Simulation summary

NaH [Fm-3m] was studied in HSE06, where its theoretical least direct gap equals 5.81 eV.
orthorhombic Lu(OH)Se·H2O [Pmm2, #25] was studied in r²SCAN+rVV10, where its theoretical band gap equals 3.18 eV.